First-principles data

At the r2SCAN meta-GGA level, NbCo (Pnma) shows a unit cell volume of 113.0 Å³, a number of formula units Z of 4 and a volume per atom of 14.13 Å³.
At the r2SCAN meta-GGA level, Ge2Si (I4/mmm) (remark: doubtful: it relaxed to a cell whose proportions differ from the given one's by over 8%) shows a unit cell volume (6 atoms) of 114.5 Å³.
At the r2SCAN meta-GGA level, Mn4C (Pm-3m) shows a cell volume V of 63.90 Å³ and a number of atoms in the cell of 5.
According to r2SCAN+D3(BJ), V2TiMoS8 (Pmm2) has a volume of the conventional unit cell (12 atoms) of 213.7 Å³.
According to r2SCAN meta-GGA, CuC2N3 (copper(I) dicyanamide) (Pnma) has a volume of the unit cell (Z = 4) of 325.8 Å³.
At the MS0 level, hexagonal zinc telluride (P6_3mc) shows a volume of the conventional unit cell of 113.6 Å³ and a number of atoms in the cell of 4.
According to HSE06 hybrid DFT, Cd3Al3Sb3SO2 (Cm) has a unit cell volume (Z = 2) of 576.1 Å³.
According to r2SCAN+rVV10, I-Cu2WS4 (I-42m) has a cell volume V (Z = 2) of 294.3 Å³ and a volume per atom of 21.02 Å³.
At the r2SCAN+rVV10 level, orthorhombic LaGaO3 (Pnma) shows a unit cell volume of 235.0 Å³ and a number of formula units Z of 4.
According to DFT (PBEsol), In5P3As2 (C2) has a volume of the unit cell of 529.0 Å³, a number of formula units Z of 2 and a volume per atom of 26.45 Å³.
At the DFT (PBEsol) level, Zr4SnC3 (P6_3/mmc) shows a cell volume of 242.9 Å³ and a number of atoms in the cell of 16.
At the r2SCAN+rVV10 level, RbB2F7 (C2) shows a unit cell volume of 273.4 Å³ and a number of atoms in the cell of 20.
At the DFT (PBEsol) level, L12 PtNi3 (Pm-3m) shows a unit cell volume of 46.68 Å³ and a number of atoms in the cell of 4.
According to r2SCAN meta-GGA, Hf3CoSi3 (C2/m) has a volume of the unit cell (28 atoms) of 443.5 Å³.
According to r2SCAN meta-GGA, ordered GaP0.875As0.125 (Cm) has a cell volume V (32 atoms) of 656.6 Å³.
According to r2SCAN meta-GGA, Nb2Ga5Ge (P-4m2) has a cell volume V (Z = 1) of 126.6 Å³.
According to MACE-MPA-0 (machine-learned potential), HfVTiO6 (P3m1) has a cell volume V (9 atoms) of 88.80 Å³.
According to DFT (PBE), Hf (hafnium metal) (P6/mmm) has a unit cell volume of 66.67 Å³, a number of atoms in the cell of 3 and a volume per atom of 22.22 Å³.
At the r2SCAN meta-GGA level, chalcopyrite CuBSe2 (I-42d) shows a conventional cell volume (Z = 4) of 270.4 Å³ and a volume per atom of 16.90 Å³.
According to r2SCAN meta-GGA, ErAl2 (erbium dialuminide) (Fd-3m) has a unit cell volume (24 atoms) of 470.4 Å³.
At the DFT (PBEsol) level, Ga3AsSb2 (F222) shows a unit cell volume (Z = 4) of 512.8 Å³.
According to r2SCAN meta-GGA, Cd4IrAuIn2 (P-6m2) has a volume of the unit cell of 165.9 Å³ and a number of atoms in the cell of 8.
According to r2SCAN+rVV10, ordered Cs2Te0.5S2.5 (P1) has a unit-cell volume of 690.2 Å³, a number of atoms in the cell of 20 and a volume per atom of 34.51 Å³.
At the r2SCAN meta-GGA level, WRu3Ga2 (P4/mmm) shows a unit cell volume (6 atoms) of 83.63 Å³.
At the CHGNet 0.3.0 (machine-learned potential) level, fcc titanium shows a unit cell volume of 69.74 Å³ and a number of atoms in the cell of 4.
At the DFT (PBEsol) level, K2UO4 (I4/mmm) shows a unit cell volume (14 atoms) of 245.6 Å³.
At the SevenNet-0 (machine-learned potential) level, Mg2Ti3O8 (C2/m) shows a volume of the unit cell (Z = 2) of 288.9 Å³.
According to r2SCAN meta-GGA, Ni3PtAg2Cu2Al8 (Fmm2) has a cell volume V (64 atoms) of 879.2 Å³.
At the HISS level, Al3GaN2As2 (Amm2) shows a unit cell volume of 249.4 Å³ and a number of formula units Z of 2.
According to DFT (PBEsol), ScGe (scandium monogermanide) (Cmcm) has a unit-cell volume of 148.6 Å³ and a number of formula units Z of 4.
At the rVV10 level, ordered Hf0.5Zr0.5O2 (Pc) shows a cell volume V of 139.0 Å³ and a number of atoms in the cell of 12.
According to r2SCAN meta-GGA, YbPt2As2 (Fmmm) has a unit cell volume of 383.8 Å³ and a number of formula units Z of 4.